* Nb2PtS6 (C2/m): r²SCAN+rVV10 plasma frequency 2.21 eV, v_F,rms 5.49 ×10⁵ m/s, ρ_0λ product 56.2 ×10⁻¹⁶ Ω m², lowest Drude plasma frequency 0.21 eV, maximum plasma energy ħω_p 3.63 eV, ρ_0λ along the best axis 21.3 ×10⁻¹⁶ Ω m²
* Ta3Ni7 (P-1): r2SCAN meta-GGA plasma frequency 1.75 eV, v_F,rms 1.52 ×10⁵ m/s, ρ_0λ product 26.0 ×10⁻¹⁶ Ω m², lowest Drude plasma frequency 1.56 eV, maximum plasma energy ħω_p 1.96 eV, ρ_0λ along the best axis 20.8 ×10⁻¹⁶ Ω m²
* intermetallic PdAuIn2 (P-3m1, trigonal): r2SCAN meta-GGA plasma frequency 7.53 eV, v_F,rms 10.9 ×10⁵ m/s, ρ_0λ product 9.97 ×10⁻¹⁶ Ω m², lowest Drude plasma frequency 5.70 eV, maximum plasma energy ħω_p 8.30 eV, ρ_0λ along the best axis 8.30 ×10⁻¹⁶ Ω m²
* silver manganese bromide Ag2MnBr6 (Pnnm, orthorhombic): r²SCAN+U+rVV10 plasma frequency 1.01 eV, v_F,rms 1.39 ×10⁵ m/s, ρ_0λ product 77.5 ×10⁻¹⁶ Ω m², lowest Drude plasma frequency 0.88 eV, maximum plasma energy ħω_p 1.14 eV, ρ_0λ along the best axis 64.9 ×10⁻¹⁶ Ω m²
* intermetallic Ba8IrPt2Ag (P2/m, monoclinic): r2SCAN meta-GGA plasma frequency 1.59 eV, v_F,rms 3.54 ×10⁵ m/s, ρ_0λ product 72.2 ×10⁻¹⁶ Ω m², lowest Drude plasma frequency 1.49 eV, maximum plasma energy ħω_p 1.67 eV, ρ_0λ along the best axis 63.5 ×10⁻¹⁶ Ω m²
* tantalum rhodium boride TaRhB2 (Pnma, orthorhombic): r2SCAN meta-GGA plasma frequency 3.23 eV, v_F,rms 3.09 ×10⁵ m/s, ρ_0λ product 15.6 ×10⁻¹⁶ Ω m², lowest Drude plasma frequency 2.41 eV, maximum plasma energy ħω_p 3.64 eV, ρ_0λ along the best axis 13.1 ×10⁻¹⁶ Ω m²
* intermetallic FeCo2Ga4 (I4/mmm, tetragonal): r2SCAN meta-GGA plasma frequency 2.89 eV, v_F,rms 3.71 ×10⁵ m/s, ρ_0λ product 25.1 ×10⁻¹⁶ Ω m², lowest Drude plasma frequency 2.81 eV, maximum plasma energy ħω_p 2.94 eV, ρ_0λ along the best axis 23.3 ×10⁻¹⁶ Ω m²
* HfZrPt4Zn2 (P4/mmm): r2SCAN meta-GGA plasma frequency 1.81 eV, v_F,rms 4.44 ×10⁵ m/s, ρ_0λ product 78.8 ×10⁻¹⁶ Ω m², lowest Drude plasma frequency 1.80 eV, maximum plasma energy ħω_p 1.82 eV, ρ_0λ along the best axis 74.4 ×10⁻¹⁶ Ω m²
* intermetallic Zr3TlIn2 (P4/mmm, tetragonal): r2SCAN meta-GGA plasma frequency 4.84 eV, v_F,rms 5.87 ×10⁵ m/s, ρ_0λ product 13.0 ×10⁻¹⁶ Ω m², lowest Drude plasma frequency 3.23 eV, maximum plasma energy ħω_p 5.47 eV, ρ_0λ along the best axis 10.5 ×10⁻¹⁶ Ω m²
* intermetallic Ba4NiAu (C2/c, monoclinic): r2SCAN meta-GGA plasma frequency 1.84 eV, v_F,rms 2.49 ×10⁵ m/s, ρ_0λ product 38.8 ×10⁻¹⁶ Ω m², lowest Drude plasma frequency 1.50 eV, maximum plasma energy ħω_p 2.26 eV, ρ_0λ along the best axis 26.2 ×10⁻¹⁶ Ω m²
* barium lanthanum germanide BaLaGe2 (Cmcm, orthorhombic): r2SCAN meta-GGA plasma frequency 1.56 eV, v_F,rms 3.50 ×10⁵ m/s, ρ_0λ product 76.5 ×10⁻¹⁶ Ω m², lowest Drude plasma frequency 1.41 eV, maximum plasma energy ħω_p 1.77 eV, ρ_0λ along the best axis 62.1 ×10⁻¹⁶ Ω m²
* yttrium magnesium indium nitride Y2MgInN (P4/mmm, tetragonal): r2SCAN meta-GGA plasma frequency 1.09 eV, v_F,rms 4.12 ×10⁵ m/s, ρ_0λ product 202 ×10⁻¹⁶ Ω m², lowest Drude plasma frequency 1.06 eV, maximum plasma energy ħω_p 1.17 eV, ρ_0λ along the best axis 190 ×10⁻¹⁶ Ω m²
* intermetallic Y3Au2Cd3 (P-62m, hexagonal): r2SCAN meta-GGA plasma frequency 4.62 eV, v_F,rms 5.29 ×10⁵ m/s, ρ_0λ product 13.1 ×10⁻¹⁶ Ω m², lowest Drude plasma frequency 4.17 eV, maximum plasma energy ħω_p 5.39 eV, ρ_0λ along the best axis 8.30 ×10⁻¹⁶ Ω m²
* Ba6BiSe2Br3 (C2/m): r²SCAN+rVV10 plasma frequency 2.95 eV, v_F,rms 5.90 ×10⁵ m/s, ρ_0λ product 34.3 ×10⁻¹⁶ Ω m², lowest Drude plasma frequency 2.85 eV, maximum plasma energy ħω_p 3.03 eV, ρ_0λ along the best axis 33.2 ×10⁻¹⁶ Ω m²
* cerium rhenium boride CeReB4 (Pbam, orthorhombic): r2SCAN meta-GGA plasma frequency 2.06 eV, v_F,rms 2.29 ×10⁵ m/s, ρ_0λ product 28.9 ×10⁻¹⁶ Ω m², lowest Drude plasma frequency 2.01 eV, maximum plasma energy ħω_p 2.11 eV, ρ_0λ along the best axis 26.7 ×10⁻¹⁶ Ω m²
* NaCrAsO (Pmma): r2SCAN meta-GGA plasma frequency 2.27 eV, v_F,rms 3.26 ×10⁵ m/s, ρ_0λ product 33.6 ×10⁻¹⁶ Ω m², lowest Drude plasma frequency 0.92 eV, maximum plasma energy ħω_p 3.07 eV, ρ_0λ along the best axis 20.3 ×10⁻¹⁶ Ω m²
* intermetallic TiMoZn6 (P4/mmm, tetragonal): r2SCAN meta-GGA plasma frequency 3.90 eV, v_F,rms 4.83 ×10⁵ m/s, ρ_0λ product 16.7 ×10⁻¹⁶ Ω m², lowest Drude plasma frequency 3.27 eV, maximum plasma energy ħω_p 4.18 eV, ρ_0λ along the best axis 13.9 ×10⁻¹⁶ Ω m²
* intermetallic RhPd2Ag (R-3m, rhombohedral): r2SCAN meta-GGA plasma frequency 6.24 eV, v_F,rms 4.87 ×10⁵ m/s, ρ_0λ product 7.62 ×10⁻¹⁶ Ω m², lowest Drude plasma frequency 5.45 eV, maximum plasma energy ħω_p 6.60 eV, ρ_0λ along the best axis 6.57 ×10⁻¹⁶ Ω m²
* SbSe2 (Cmcm, orthorhombic): r²SCAN+rVV10 plasma frequency 3.57 eV, v_F,rms 5.23 ×10⁵ m/s, ρ_0λ product 24.0 ×10⁻¹⁶ Ω m², lowest Drude plasma frequency 2.59 eV, maximum plasma energy ħω_p 4.85 eV, ρ_0λ along the best axis 18.4 ×10⁻¹⁶ Ω m²
* La2Pd2GeSb (P-6m2, hexagonal): r2SCAN meta-GGA plasma frequency 3.09 eV, v_F,rms 4.37 ×10⁵ m/s, ρ_0λ product 26.5 ×10⁻¹⁶ Ω m², lowest Drude plasma frequency 1.17 eV, maximum plasma energy ħω_p 3.70 eV, ρ_0λ along the best axis 19.3 ×10⁻¹⁶ Ω m²
* intermetallic YSc2Ag (P4mm, tetragonal): r2SCAN meta-GGA plasma frequency 2.99 eV, v_F,rms 3.06 ×10⁵ m/s, ρ_0λ product 20.9 ×10⁻¹⁶ Ω m², lowest Drude plasma frequency 1.94 eV, maximum plasma energy ħω_p 3.40 eV, ρ_0λ along the best axis 17.1 ×10⁻¹⁶ Ω m²
* Y2Ni3CuAs4 (P-4m2): r2SCAN meta-GGA plasma frequency 3.43 eV, v_F,rms 4.65 ×10⁵ m/s, ρ_0λ product 21.7 ×10⁻¹⁶ Ω m², lowest Drude plasma frequency 3.02 eV, maximum plasma energy ħω_p 3.61 eV, ρ_0λ along the best axis 19.4 ×10⁻¹⁶ Ω m²
* intermetallic CrMn2Co (P4/mmm, tetragonal): r2SCAN meta-GGA plasma frequency 2.00 eV, v_F,rms 3.06 ×10⁵ m/s, ρ_0λ product 44.7 ×10⁻¹⁶ Ω m², lowest Drude plasma frequency 1.49 eV, maximum plasma energy ħω_p 2.21 eV, ρ_0λ along the best axis 37.7 ×10⁻¹⁶ Ω m²
* silver manganese tin selenide AgMnSnSe4 (Imma, orthorhombic): r2SCAN meta-GGA plasma frequency 1.61 eV, v_F,rms 2.69 ×10⁵ m/s, ρ_0λ product 56.6 ×10⁻¹⁶ Ω m², lowest Drude plasma frequency 1.46 eV, maximum plasma energy ħω_p 1.73 eV, ρ_0λ along the best axis 46.0 ×10⁻¹⁶ Ω m²
* intermetallic Mg3V2Al18 (Fd-3m, cubic): r2SCAN meta-GGA plasma frequency 2.39 eV, v_F,rms 3.02 ×10⁵ m/s, ρ_0λ product 29.0 ×10⁻¹⁶ Ω m²
* tantalum cobalt germanide Ta2Co3Ge (P63/mmc, hexagonal): r2SCAN meta-GGA plasma frequency 2.13 eV, v_F,rms 1.56 ×10⁵ m/s, ρ_0λ product 18.8 ×10⁻¹⁶ Ω m², lowest Drude plasma frequency 1.99 eV, maximum plasma energy ħω_p 2.20 eV, ρ_0λ along the best axis 18.1 ×10⁻¹⁶ Ω m²
* simple hexagonal tin: r2SCAN meta-GGA plasma frequency 10.31 eV, v_F,rms 15.5 ×10⁵ m/s, ρ_0λ product 7.33 ×10⁻¹⁶ Ω m², lowest Drude plasma frequency 10.06 eV, maximum plasma energy ħω_p 10.44 eV, ρ_0λ along the best axis 7.24 ×10⁻¹⁶ Ω m²
* Y6InP2S3 (C2/m, monoclinic): r2SCAN meta-GGA plasma frequency 3.16 eV, v_F,rms 5.62 ×10⁵ m/s, ρ_0λ product 28.7 ×10⁻¹⁶ Ω m², lowest Drude plasma frequency 2.90 eV, maximum plasma energy ħω_p 3.34 eV, ρ_0λ along the best axis 25.0 ×10⁻¹⁶ Ω m²
* intermetallic VNi6Cu2 (P-62m, hexagonal): r2SCAN meta-GGA plasma frequency 4.03 eV, v_F,rms 3.26 ×10⁵ m/s, ρ_0λ product 10.4 ×10⁻¹⁶ Ω m², lowest Drude plasma frequency 2.18 eV, maximum plasma energy ħω_p 6.26 eV, ρ_0λ along the best axis 4.43 ×10⁻¹⁶ Ω m²
* intermetallic CrZnAl2 (P4/mmm, tetragonal): r2SCAN meta-GGA plasma frequency 5.98 eV, v_F,rms 7.72 ×10⁵ m/s, ρ_0λ product 11.0 ×10⁻¹⁶ Ω m², lowest Drude plasma frequency 5.79 eV, maximum plasma energy ħω_p 6.34 eV, ρ_0λ along the best axis 10.2 ×10⁻¹⁶ Ω m²
* ordered W0.3125Mo0.6875 (Pm, monoclinic): r2SCAN meta-GGA plasma frequency 6.97 eV, v_F,rms 7.82 ×10⁵ m/s, ρ_0λ product 8.95 ×10⁻¹⁶ Ω m², lowest Drude plasma frequency 6.94 eV, maximum plasma energy ħω_p 6.99 eV, ρ_0λ along the best axis 8.86 ×10⁻¹⁶ Ω m²
* intermetallic Ti2FeCo3 (R-3m, rhombohedral): r2SCAN meta-GGA plasma frequency 3.51 eV, v_F,rms 2.46 ×10⁵ m/s, ρ_0λ product 12.2 ×10⁻¹⁶ Ω m², lowest Drude plasma frequency 3.41 eV, maximum plasma energy ħω_p 3.56 eV, ρ_0λ along the best axis 12.0 ×10⁻¹⁶ Ω m²